DFT results

According to r2SCAN, against HSE06's band edges, interstitial H in pseudowollastonite-type BaGeO3 in C2/c has an E_C − E_D of 1.44 eV, an acceptor level position above E_v of 3.98 eV, a deepest defect transition level, from the nearer of the VBM and CBM of 1.44 eV and a ΔE_form(H_i, q = +1, E_F = E_VBM) for a H₂ gas reservoir of -2.33 eV.
At the r2SCAN, against HSE06's band edges level, the point defect Pd_Ga in cubic lanthanum gallium garnet in Ia3̄d, No. 230 shows an E_C − E_D of 2.25 eV, an acceptor level position above E_v of 3.39 eV and a deepest defect transition level, from the nearer of the VBM and CBM of 2.25 eV.
According to r2SCAN, against HSE06's band edges, the point defect Hᵢ in hexagonal NaBC in P6̄m2, No. 187 has an E_C − E_D of 0.35 eV, an acceptor level position above E_v of 0.57 eV, a deepest defect transition level, from the nearer of the VBM and CBM of 0.35 eV and a formation energy of interstitial H⁺ with the Fermi level at the valence band maximum of 1.64 eV.
According to r2SCAN, against HSE06's band edges, the point defect Mn_Mg in columbite magnesium niobate has an E_C − E_D of 2.35 eV, an acceptor level position above E_v of 4.62 eV and a deepest defect transition level, from the nearer of the VBM and CBM of 2.38 eV.